Q: What does r²SCAN give for Cu4Zn3Ga in P4/mmm?
A: The distance to the convex hull is 20 meV/atom, the cohesive energy is 2.96 eV atom⁻¹, the electronic DOS g(EF) is 0.22 per eV per atom, the band-structure Sommerfeld coefficient γ_band is 4.08 mJ/(mol K²) and the density ρ is 8.58 g cm⁻³.

Q: What does r²SCAN give for Ti6CSb2 in I4/mmm?
A: The distance to the convex hull is 74 meV/atom, the cohesive energy is 5.09 eV atom⁻¹, the electronic DOS g(EF) is 0.64 per eV per atom, the band-structure Sommerfeld coefficient γ_band is 13.50 mJ/(mol K²), the density ρ is 6.16 g cm⁻³ and the DFT+SOC formation energy is -0.552 eV atom⁻¹.

Q: What does r2SCAN+rVV10 give for TmTe2 in P4/nmm (remark: 4f levels left out)?
A: The distance to the convex hull is 74 meV/atom, the electronic DOS g(EF) is 0.15 per eV per atom, the band-structure Sommerfeld coefficient γ_band is 1.08 mJ/(mol K²), the density ρ is 8.39 g cm⁻³ and the DFT+SOC formation energy is -1.273 eV atom⁻¹.

Q: What does r²SCAN give for Cu5Au6Sb in P2/m?
A: The distance to the convex hull is 72 meV/atom, the cohesive energy is 3.53 eV atom⁻¹, the electronic DOS g(EF) is 0.28 per eV per atom, the band-structure Sommerfeld coefficient γ_band is 7.8 mJ/(mol K²), the density ρ is 14.29 g cm⁻³ and the DFT+SOC formation energy is 0.012 eV atom⁻¹.

Task: estimate the r²SCAN result for Sc8C3NSe3 in R-3m.
Answer: distance to the convex hull 34 meV/atom, cohesive energy 5.87 eV atom⁻¹, electronic DOS g(EF) 0.34 per eV per atom, band-structure Sommerfeld coefficient γ_band 12.0 mJ/(mol K²) and density ρ 4.30 g cm⁻³

Task: estimate the r²SCAN result for Y3Pt2AuIn3 in P-62m.
Answer: distance to the convex hull 7 meV/atom, cohesive energy 4.85 eV atom⁻¹, electronic DOS g(EF) 0.48 per eV per atom, band-structure Sommerfeld coefficient γ_band 10.26 mJ/(mol K²), density ρ 10.06 g cm⁻³ and DFT+SOC formation energy -1.037 eV atom⁻¹

Task: estimate the r²SCAN result for SrCa2Pd8Pt in R-3m.
Answer: distance to the convex hull 0.0 meV/atom, cohesive energy 4.32 eV atom⁻¹, electronic DOS g(EF) 0.67 per eV per atom, band-structure Sommerfeld coefficient γ_band 18.8 mJ/(mol K²), density ρ 9.05 g cm⁻³ and DFT+SOC formation energy -0.611 eV atom⁻¹

Q: What does r²SCAN give for PaCoGeH in P-6m2?
A: The distance to the convex hull is 0.0 meV/atom, the cohesive energy is 4.91 eV atom⁻¹, the electronic DOS g(EF) is 0.34 per eV per atom, the band-structure Sommerfeld coefficient γ_band is 3.20 mJ/(mol K²), the density ρ is 10.94 g cm⁻³ and the DFT+SOC formation energy is -0.600 eV atom⁻¹.

Task: estimate the r²SCAN result for Sc4HfAu5 in P4/mmm.
Answer: distance to the convex hull 36 meV/atom, cohesive energy 4.73 eV atom⁻¹, electronic DOS g(EF) 0.64 per eV per atom, band-structure Sommerfeld coefficient γ_band 15.2 mJ/(mol K²), density ρ 11.51 g cm⁻³ and DFT+SOC formation energy -0.802 eV atom⁻¹

Task: estimate the r²SCAN result for ScCo2C in P6222.
Answer: distance to the convex hull 72 meV/atom, cohesive energy 5.52 eV atom⁻¹, electronic DOS g(EF) 0.33 per eV per atom, band-structure Sommerfeld coefficient γ_band 3.16 mJ/(mol K²) and density ρ 6.39 g cm⁻³

Q: What does r²SCAN give for Ti3Pd2Al3 in Pmmm?
A: The distance to the convex hull is 37 meV/atom, the cohesive energy is 4.72 eV atom⁻¹, the electronic DOS g(EF) is 0.54 per eV per atom, the band-structure Sommerfeld coefficient γ_band is 10.08 mJ/(mol K²) and the density ρ is 5.87 g cm⁻³.

Task: estimate the r²SCAN result for Zr5InSb2 in I4/mcm.
Answer: distance to the convex hull 0.0 meV/atom, cohesive energy 5.18 eV atom⁻¹, electronic DOS g(EF) 0.55 per eV per atom, band-structure Sommerfeld coefficient γ_band 10.48 mJ/(mol K²), density ρ 7.58 g cm⁻³ and DFT+SOC formation energy -0.692 eV atom⁻¹

Q: What does r²SCAN give for PbSc3(BO3)4 in R32?
A: The distance to the convex hull is 27 meV/atom, the cohesive energy is 6.58 eV atom⁻¹, the electronic DOS g(EF) is 0.12 per eV per atom, the band-structure Sommerfeld coefficient γ_band is 5.6 mJ/(mol K²), the density ρ is 4.34 g cm⁻³ and the DFT+SOC formation energy is -2.880 eV atom⁻¹.

Q: What does r²SCAN give for LaMg2InSn in Cmcm?
A: The distance to the convex hull is 101 meV/atom, the cohesive energy is 3.03 eV atom⁻¹, the electronic DOS g(EF) is 0.34 per eV per atom, the band-structure Sommerfeld coefficient γ_band is 4.05 mJ/(mol K²), the density ρ is 5.31 g cm⁻³ and the DFT+SOC formation energy is -0.428 eV atom⁻¹.

Task: estimate the r²SCAN result for LaMgPt4 in F-43m.
Answer: distance to the convex hull 22 meV/atom, cohesive energy 5.69 eV atom⁻¹, electronic DOS g(EF) 0.40 per eV per atom, band-structure Sommerfeld coefficient γ_band 5.70 mJ/(mol K²), density ρ 13.99 g cm⁻³ and DFT+SOC formation energy -0.940 eV atom⁻¹

Task: estimate the r²SCAN result for FeCoSb4 in P2/m.
Answer: distance to the convex hull 94 meV/atom, cohesive energy 3.26 eV atom⁻¹, electronic DOS g(EF) 0.20 per eV per atom, band-structure Sommerfeld coefficient γ_band 2.88 mJ/(mol K²), density ρ 8.19 g cm⁻³ and DFT+SOC formation energy 0.002 eV atom⁻¹

Task: estimate the r²SCAN result for Mg3Si2 in P4/mbm.
Answer: distance to the convex hull 125 meV/atom, cohesive energy 2.95 eV atom⁻¹, electronic DOS g(EF) 0.23 per eV per atom, band-structure Sommerfeld coefficient γ_band 2.70 mJ/(mol K²) and density ρ 2.25 g cm⁻³

Task: estimate the r²SCAN result for MnRhGa2 in P4/mmm.
Answer: distance to the convex hull 66 meV/atom, cohesive energy 4.01 eV atom⁻¹, electronic DOS g(EF) 0.37 per eV per atom, band-structure Sommerfeld coefficient γ_band 3.48 mJ/(mol K²) and density ρ 8.97 g cm⁻³

Task: estimate the r²SCAN result for CaMg2Ag2Sn2 in R-3m.
Answer: distance to the convex hull 15 meV/atom, cohesive energy 2.88 eV atom⁻¹, electronic DOS g(EF) 0.22 per eV per atom, band-structure Sommerfeld coefficient γ_band 3.64 mJ/(mol K²), density ρ 5.57 g cm⁻³ and DFT+SOC formation energy -0.346 eV atom⁻¹

Q: What does r²SCAN give for Pd2AgTl in P4/mmm?
A: The distance to the convex hull is 0.0 meV/atom, the cohesive energy is 3.49 eV atom⁻¹, the electronic DOS g(EF) is 0.15 per eV per atom, the band-structure Sommerfeld coefficient γ_band is 1.44 mJ/(mol K²), the density ρ is 12.65 g cm⁻³ and the DFT+SOC formation energy is -0.208 eV atom⁻¹.

Q: What does r²SCAN give for Tl4AgNp3O12 in Im-3m?
A: The distance to the convex hull is 35 meV/atom, the cohesive energy is 5.03 eV atom⁻¹, the electronic DOS g(EF) is 0.72 per eV per atom, the band-structure Sommerfeld coefficient γ_band is 34.0 mJ/(mol K²), the density ρ is 9.39 g cm⁻³ and the DFT+SOC formation energy is -2.113 eV atom⁻¹.

Q: What does r2SCAN+rVV10 give for PtVTe4 in P2/m?
A: The distance to the convex hull is 84 meV/atom, the cohesive energy is 3.91 eV atom⁻¹, the electronic DOS g(EF) is 0.40 per eV per atom, the band-structure Sommerfeld coefficient γ_band is 5.58 mJ/(mol K²), the density ρ is 8.08 g cm⁻³ and the DFT+SOC formation energy is -0.395 eV atom⁻¹.

Q: What does r²SCAN give for V8W in I4/mmm?
A: The distance to the convex hull is 8 meV/atom, the cohesive energy is 5.06 eV atom⁻¹, the electronic DOS g(EF) is 1.31 per eV per atom, the band-structure Sommerfeld coefficient γ_band is 27.81 mJ/(mol K²), the density ρ is 7.98 g cm⁻³ and the DFT+SOC formation energy is -0.019 eV atom⁻¹.

Task: estimate the r²SCAN result for PbIr2O6 in P-31m.
Answer: distance to the convex hull 73 meV/atom, cohesive energy 4.71 eV atom⁻¹, electronic DOS g(EF) 0.35 per eV per atom, band-structure Sommerfeld coefficient γ_band 7.29 mJ/(mol K²), density ρ 9.38 g cm⁻³ and DFT+SOC formation energy -0.920 eV atom⁻¹

Q: What does r²SCAN give for Hf2ZnAl3 in R-3m?
A: The distance to the convex hull is 0.0 meV/atom, the cohesive energy is 4.66 eV atom⁻¹, the electronic DOS g(EF) is 0.33 per eV per atom, the band-structure Sommerfeld coefficient γ_band is 4.74 mJ/(mol K²), the density ρ is 8.30 g cm⁻³ and the DFT+SOC formation energy is -0.501 eV atom⁻¹.

Q: What does r²SCAN give for Ta6Nb3Pt in P21/m?
A: The distance to the convex hull is 40 meV/atom, the cohesive energy is 7.44 eV atom⁻¹, the electronic DOS g(EF) is 0.91 per eV per atom, the band-structure Sommerfeld coefficient γ_band is 21.5 mJ/(mol K²), the density ρ is 14.66 g cm⁻³ and the DFT+SOC formation energy is -0.174 eV atom⁻¹.

Q: What does r²SCAN give for Ca3Ag8 in C2/m?
A: The distance to the convex hull is 52 meV/atom, the cohesive energy is 2.85 eV atom⁻¹, the electronic DOS g(EF) is 0.35 per eV per atom, the band-structure Sommerfeld coefficient γ_band is 9.0 mJ/(mol K²) and the density ρ is 6.70 g cm⁻³.

Task: estimate the r2SCAN+rVV10 result for BiCu2Te3 in Cc.
Answer: distance to the convex hull 102 meV/atom, cohesive energy 3.11 eV atom⁻¹, electronic DOS g(EF) 0.58 per eV per atom, band-structure Sommerfeld coefficient γ_band 8.22 mJ/(mol K²), density ρ 6.88 g cm⁻³ and DFT+SOC formation energy -0.038 eV atom⁻¹

Task: estimate the r²SCAN result for YCu2AgP2 in P-3m1.
Answer: distance to the convex hull 65 meV/atom, cohesive energy 4.22 eV atom⁻¹, electronic DOS g(EF) 0.08 per eV per atom, band-structure Sommerfeld coefficient γ_band 1.20 mJ/(mol K²) and density ρ 6.50 g cm⁻³

Q: What does r²SCAN give for Sc5SiS4 in I4/m?
A: The distance to the convex hull is 2 meV/atom, the cohesive energy is 5.54 eV atom⁻¹, the electronic DOS g(EF) is 0.40 per eV per atom, the band-structure Sommerfeld coefficient γ_band is 9.5 mJ/(mol K²) and the density ρ is 3.46 g cm⁻³.

Task: estimate the r²SCAN result for CaAuIn5 in P4/mmm.
Answer: distance to the convex hull 41 meV/atom, cohesive energy 2.85 eV atom⁻¹, electronic DOS g(EF) 0.41 per eV per atom, band-structure Sommerfeld coefficient γ_band 6.79 mJ/(mol K²), density ρ 7.73 g cm⁻³ and DFT+SOC formation energy -0.356 eV atom⁻¹

Q: What does r²SCAN give for Sr2LaAg2 in P4/mbm?
A: The distance to the convex hull is 56 meV/atom, the cohesive energy is 2.83 eV atom⁻¹, the electronic DOS g(EF) is 0.89 per eV per atom, the band-structure Sommerfeld coefficient γ_band is 10.45 mJ/(mol K²) and the density ρ is 5.32 g cm⁻³.